First-principles data

crystal, symmetry, theory, result
Be3HgS2Se2, Fmm2, HSE06, unit cell volume (32 atoms) 579.8 Å³
RbCrMo2O8, #164, r2SCAN, unit cell volume (Z = 1) 206.4 Å³; volume per atom 17.20 Å³
PtIn4, #221, PET-OMat-S (machine-learned potential), cell volume (5 atoms) 143.7 Å³
La3Ni, Pnma, MS2, cell volume V 465.1 Å³; number of atoms in the cell 16; volume per atom 29.07 Å³
Mo2Co3Si4, #44, PBEsol, cell volume 241.7 Å³; number of atoms in the cell 18; volume per atom 13.43 Å³
YAg2, #139, PBE, unit-cell volume 130.3 Å³; number of atoms in the cell 6
SnSi3, #115, GFN1-xTB (tight binding), unit cell volume 96.45 Å³; number of formula units Z 1
Sc3AlSi2, Immm, PET-OMat-S (machine-learned potential), volume of the conventional unit cell 227.1 Å³; number of formula units Z 2
Mn7Sb2S10, C2, r2SCAN+rVV10, unit cell volume 835.6 Å³; number of atoms in the cell 38
V8NiPd3, #12, r2SCAN, volume of the unit cell 320.4 Å³; number of formula units Z 2
orthorhombic RuTe2, -, r2SCAN, cell volume V 138.8 Å³; number of formula units Z 2; volume per atom 23.13 Å³
IrNi7Si8, Cm, PET-OMat-S (machine-learned potential), unit cell volume 398.6 Å³; number of formula units Z 2
Ti5Si4, #92, r2SCAN, volume of the unit cell 543.2 Å³; number of formula units Z 4; volume per atom 15.09 Å³
fluorite CdF2, Fm-3m, PET-MAD-S 1.6+D3(BJ) (machine-learned potential), cell volume (Z = 4) 154.6 Å³; volume per atom 12.88 Å³
Cd3SeS2, Imm2, Stillinger-Weber (force field), unit cell volume 309.1 Å³; number of atoms in the cell 12
K3CaY3Sc6Ni6Bi8Se3, P3m1, r2SCAN+rVV10, unit-cell volume 785.7 Å³; number of formula units Z 1
CuPdBiSe3, #19, r2SCAN, unit cell volume (Z = 4) 554.6 Å³; volume per atom 23.11 Å³
TlNiAlF6, #149, PBEsol+U, unit cell volume (Z = 1) 136.2 Å³; volume per atom 15.13 Å³
C6H12O2, #2, PET-OMAD-S+D3(BJ) (machine-learned potential), cell volume (Z = 2) 325.2 Å³
Na5Hg3, #193, r2SCAN+rVV10, unit cell volume (16 atoms) 424.6 Å³; volume per atom 26.54 Å³
MnOsSi4, #123, optB86b-vdW, conventional cell volume 83.68 Å³; number of formula units Z 1; volume per atom 13.95 Å³
V4TiNbGa4, P4/m, PET-MAD-S 1.6 (machine-learned potential), cell volume V (Z = 1) 147.3 Å³; volume per atom 14.73 Å³
Au2CuBi, #123, PET-MAD-S 1.6 (machine-learned potential), conventional cell volume (Z = 1) 76.91 Å³
Na4AgI5, R-3m, SevenNet-0 (machine-learned potential), "volume of the conventional unit cell (hexagonal axes, 30 atoms) 1004 Å³; volume per atom 33.46 Å³"